{"formula": "Na3ScNp2Se6", "sg": "#12", "xc": "r2SCAN+rVV10", "V_zz at the Sc nucleus [×10²¹ V/m²]": -0.27, "Sc-site field-gradient asymmetry parameter": 0.49, "magnitude of e²qQ/h at the Sc site [MHz]": 1.42, "highest nuclear quadrupole resonance frequency of scandium [MHz]": 0.296}
{"formula": "NbZn", "sg": "P4/mmm", "xc": "PBEsol", "electrical resistivity at 300 K [uOhm cm]": 12}